Computed values

compound	space group	case	functional	energy of substitution [eV]
orthorhombic SrPdPt2O6	Cmmm	Bi_Pd defect, 1 in 4	GGA-PBEsol	-0.18